DFT results

At the r2SCAN meta-GGA level, orthorhombic La₂PtCuSn₄ (Amm2, orthorhombic) shows an absorption of a small sphere in water (400 to 700 nm) of 15 μm²/μm³ and an absorption of a small sphere in water (700 to 1350 nm) of 4.8 μm²/μm³.
According to r2SCAN and r2SCAN+rVV10, tetragonal Zn₂SnSe₄ (I4̄, tetragonal) has a largest Pockels coefficient of 5.12 pm/V, a largest n3r of 99.8 pm/V and a largest n3r over the permittivity along the field of 9.60 pm/V.
At the r2SCAN meta-GGA level, orthorhombic Mg₂CdPt₃Zn₂ (Immm, orthorhombic) shows a lowest optical phonon at the zone centre (negative if imaginary) of 69.30 cm⁻¹.
According to r2SCAN meta-GGA, Na5Tm4Si4O16F (I-4) has a hole mass (in the ab plane) of 20 m_e and a hole mass (along c) of 4.2 m_e.
According to r2SCAN+rVV10, I23 Bi₁₂SiO₂₀(100) covered by R3̄m PdCoO₂(011̄5) (remark: this method failed a lab check: work of separation) has a work of separation of 1.41 J/m².
According to r2SCAN+U+rVV10, monoclinic HoCrBr₆ (C2, monoclinic) has an electron mass within layers of 4.8 m_e, an electron density of states mass of 3.3 m_e, an effective density of conduction states at 300 K of 1.5e+20 per cm³, a distance to the next conduction band of its spin of 0.07 eV, a distance to the conduction bottom of the other spin of 1.42 eV and a hole mass of 2.6 m_e.
At the HSE06+SOC level, orthorhombic SrCa₃Ge₂ (Pmc2₁, orthorhombic) shows a undoped conductivity over relaxation time (600 K) of 0.0019 ×10¹⁸ per Ω m s and a undoped conductivity over relaxation time (900 K) of 0.048 ×10¹⁸ per Ω m s.
At the r2SCAN meta-GGA level, tetragonal Zr₂PdSi₂ (P4/mbm, tetragonal) shows an energy relative to the C2/m structure of 27.95 meV/atom.
According to r2SCAN+U shifted to the HSE06 gap, monoclinic Sr₃AcV₂O₈ (C2, monoclinic) has a theoretical onset above band gap of 0.25 eV, an onset of direct absorption at 10 per μm of 1.88 eV, a direct absorption at 589 nm of 17 per μm and an efficiency of an ideal solar cell 0.5 μm thick by direct absorption of 20.4 %.
According to HSE06 hybrid DFT, LiMg4RhF12 (P21) has a theoretical band gap of 4.05 eV.
According to BEEF-vdW, Fe2CoSn (F-43m) (remark: without LO-TO splitting) has a highest zone-center phonon frequency of 238 cm-1.
At the r2SCAN+U level, BaZnNiF7 (P21/c) shows an energy above hull of 14 meV/atom and a density of 5.15 g/cm³.
At the r2SCAN+rVV10 level, monoclinic K₂CeMgTe₄ (P2/m, monoclinic) shows a mean Bader basin volume (K) of 22.4 Å³, a mean Bader basin volume (Ce) of 21.2 Å³, a mean Bader basin volume (Mg) of 7.2 Å³ and a mean Bader basin volume (Te) of 50.6 Å³.
At the r2SCAN meta-GGA level, Sc2Pt2Al (C2/c) shows a states at the Fermi level of 0.57 per eV per atom.
According to r2SCAN meta-GGA, copper incorporated on the titanium site in O-Ti glass (33.3 at.% Ti, balance O) (mean over sites) (remark: the same calculation in HSE06 failed its lab check; a learned potential made the glass) has a transition level above valence band (-1/-2) of 1.09 eV and a transition level above valence band (-2/-3) of 2.56 eV.
According to r2SCAN with HSE06 band edges, boron incorporated on the carbon sublattice in trigonal SiC (P3m1, trigonal) (site 1b at 1/3 2/3 0.35, in the growth that favours it most) (remark: further charges may be stable) has a formation energy with Fermi level at valence band top (charge 0) of 1.96 eV and a formation energy with Fermi level at valence band top (charge -1) of 2.92 eV.
At the DFT (PBEsol) level, orthorhombic LaAgPt₂Tl₂ (Cccm, orthorhombic) shows a lowest optical phonon at the zone centre (negative if imaginary) of -61.14 cm⁻¹.
At the PET-OMat-S (machine-learned potential) level, orthorhombic K₂PbSb₂ (Ibam, orthorhombic) shows a formation energy of -0.24 eV/atom.
According to DD-RSH-CAM, hexagonal Ga₂S₃ has a theoretical widest gap near the Fermi level of 3.450 eV and a theoretical gap between filled and empty levels of 3.450 eV. Experimentally, Ga2S3 (Cc) has a band gap of 3.2 eV.
According to r2SCAN shifted to the HSE06 gap, tetragonal Rb₂PbP₄O₁₂ (I4̄, tetragonal) has an onset of direct absorption at 1 per μm of 6.81 eV, a theoretical onset above band gap of 0.23 eV, an onset of direct absorption at 10 per μm of 6.83 eV, a direct absorption at 589 nm of 0.00 per μm and an efficiency of an ideal solar cell 0.5 μm thick by direct absorption of 0.0 %.
According to DFT (PBEsol), monoclinic MgB₂SeS₃ (Cm, monoclinic) (remark: without LO-TO splitting) has a highest zone-center phonon frequency of 776 cm-1.
At the r2SCAN with HSE06's shift level, InSnOx glass (In:Sn = 81:19) (remark: a learned potential made the glass) shows a refractive index at 633 nm of 2.134.
According to r2SCAN meta-GGA, orthorhombic Ca₄GaSnN₂ (Amm2, orthorhombic) has a shear modulus of 37.2 GPa, a Young's modulus of 90.7 GPa, a Poisson ratio of 0.22, a density of 3.74 g/cm³, a hydrostatic bulk modulus of 52.8 GPa and a universal anisotropy index of 0.31.
According to HSE06 hybrid DFT, antimony incorporated on the selenium sublattice (site 3 of 3) in trigonal Zn₈Se₃Te₅ (P3m1, trigonal) (1 in 9) (remark: doubtful) has a theoretical widest gap near the Fermi level of 1.406 eV.